Calculated properties

Within DFT-LDA, wurtzite BP is found to have a conventional cell volume of 45.52 Å³ and a number of atoms in the cell of 4.

Within PET-OMat-S (machine-learned potential), Sc₇V₂Te₂ (#44) is found to have a conventional cell volume of 503.4 Å³ and a number of atoms in the cell of 22.